Calculated properties

[DFT (PBEsol)] anti-NiAs-type niobium mononitride, +2% biaxial strain in the (0001) plane, other dimensions held: mean nearest-neighbour (NN) spacing = 2.221 Å, minimum first-shell coordination distance d_min of N = 2.221 Å, distance from N to its farthest first-shell neighbor = 2.221 Å
[DFT (PBEsol)] HfZr2C3 (P-3m1), on the lattice of HfTa2C3: mean nearest-neighbour (NN) spacing = 2.242 Å, ⟨d⟩ from the Zr site to its 6 NNs = 2.252 Å
[DFT (PBEsol)] TiReSi (P-62m), (10-10) surface, 7.8 Å film: mean nearest-neighbour (NN) spacing = 2.477 Å, z_max − z_min of the slab's atomic positions = 6.124 Å, smallest interatomic separation = 2.434 Å
[DFT (PBEsol)] titanium trialuminide (Cmmm), on the lattice of CuAl3: mean nearest-neighbour (NN) spacing = 2.721 Å, ⟨d⟩ from the Ti site to its 12 NNs = 2.750 Å
[DFT (PBEsol)] GaAlAsSb (R3m), +2.4% biaxial strain in the (0001) plane, other dimensions held: mean nearest-neighbour (NN) spacing = 2.549 Å, minimum first-shell coordination distance d_min of Ga = 2.586 Å, distance from Ga to its farthest first-shell neighbor = 2.670 Å
[DFT (r2SCAN)] HfSiO4 (Cmmm), (010) surface, 9.8 Å film: mean nearest-neighbour (NN) spacing = 1.848 Å, z_max − z_min of the slab's atomic positions = 8.858 Å, smallest interatomic separation = 1.718 Å
[DFT (PBEsol)] Ga5AlP6 (P3m1), +6.75% shear strain between [0001] and [1-100]: mean nearest-neighbour (NN) spacing = 2.346 Å, minimum first-shell coordination distance d_min of Al = 2.348 Å, distance from Al to its farthest first-shell neighbor = 2.382 Å
[DFT (PBEsol)] HfZn2 (Fd-3m), on the lattice of HfW2: mean nearest-neighbour (NN) spacing = 2.820 Å, ⟨d⟩ from the Zn site to its 6 NNs = 2.667 Å
[DFT (PBEsol)] cadmium aluminum sulfide (Fd-3m), on the lattice of ZnAl2S4: mean nearest-neighbour (NN) spacing = 2.370 Å, ⟨d⟩ from the Cd site to its 4 NNs = 2.395 Å
[DFT (PBEsol)] LiAl3 (Pm-3m), on the lattice of RhAl3: mean nearest-neighbour (NN) spacing = 2.718 Å, ⟨d⟩ from the Li site to its 12 NNs = 2.718 Å
[DFT (PBEsol)] (001) pyrite-type osmium diselenide surface, 11.9 Å film: mean nearest-neighbour (NN) spacing = 2.414 Å, z_max − z_min of the slab's atomic positions = 10.35 Å, smallest interatomic separation = 2.340 Å
[DFT (r2SCAN)] Nb (Im-3m), -3% uniaxial strain along [110], other dimensions held: mean nearest-neighbour (NN) spacing = 2.802 Å, minimum first-shell coordination distance d_min of Nb = 2.802 Å, distance from Nb to its farthest first-shell neighbor = 2.859 Å
[DFT (PBEsol)] α-quartz silicon dioxide (P3_121), +2% biaxial strain in the (0001) plane, other dimensions held: mean nearest-neighbour (NN) spacing = 1.622 Å, minimum first-shell coordination distance d_min of Si = 1.622 Å, distance from Si to its farthest first-shell neighbor = 1.624 Å
[DFT (PBEsol)] B2 CoAl (Pm-3m), +2.25% uniaxial strain along [110], other dimensions held: mean nearest-neighbour (NN) spacing = 2.444 Å, minimum first-shell coordination distance d_min of Co = 2.444 Å, distance from Co to its farthest first-shell neighbor = 2.481 Å
[DFT (PBEsol)] (11-20) Sn3C2Ge surface (P3m1), 7.5 Å film: mean nearest-neighbour (NN) spacing = 2.227 Å, z_max − z_min of the slab's atomic positions = 7.131 Å, smallest interatomic separation = 2.104 Å
[DFT (PBEsol)] TaNbN2 (P-6m2), on the lattice of TaNbC2: mean nearest-neighbour (NN) spacing = 2.253 Å, ⟨d⟩ from the N site to its 6 NNs = 2.257 Å